{"compound": "Ni7Fe22O40", "space_group": "P-1, #2", "method": "r2SCAN+U", "magnetic moment [μB/formula unit]": 24.00}